With HSE06 hybrid DFT, we obtain for the (100) surface of TiPt4 (Imma) (7.9 Å film) (remark: doubtful: it includes the strain energy of another functional's geometry) a surface energy of 2.21 J/m2. With r2SCAN meta-GGA, we obtain for Ba2LaGaSe5 (211) (Ima2, No. 46) a surface energy of 0.50 J/m2. Calculations on the (01-18) surface of Zr3TiC4 (R-3m) with r2SCAN meta-GGA yield a surface energy of 1.67 J/m2. With r2SCAN meta-GGA, we obtain for ordered Ta0.5Nb2.5C2 (001) (C2/m, No. 12) (a half-occupied layer of Nb termination above Nb and C) a surface energy of 2.79 J/m2. With r2SCAN meta-GGA, we obtain for La2AlSi (110) (P2_1/m, No. 11) (t_film = 10.0 Å) a surface energy of 1.11 J/m2. With r2SCAN meta-GGA, we obtain for ordered Hf0.8Zr0.2N (310) (I4/m, No. 87) (Hf4ZrN5 termination above Hf4ZrN5) a surface energy of 1.63 J/m2. With r2SCAN meta-GGA, we obtain for HfTaC2 (001) (P4/mmm, No. 123) a surface energy of 1.85 J/m2. With r2SCAN meta-GGA, we obtain for HfV6Ge6 (10-11) (P6/mmm, No. 191) (t_film = 11.7 Å) a surface energy of 1.99 J/m2. Calculations on the (12-30) surface of Zr2Fe12P7 (P-6) with r2SCAN meta-GGA yield a surface energy of 2.05 J/m2. With r²SCAN+rVV10, we obtain for Cs2La2S3 (0001) (P-3m1, No. 164) a surface energy of 0.19 J/m2. Calculations on K2Cd(SeO4)2·2H2O (111) (P-1, No. 2) with r2SCAN meta-GGA yield a surface energy of 0.24 J/m2. Calculations on ordered NbW0.25Mo0.75 (100) (P4/mmm, No. 123) (a half-occupied layer of Nb termination above WMo3) with r2SCAN meta-GGA yield a surface energy of 3.37 J/m2.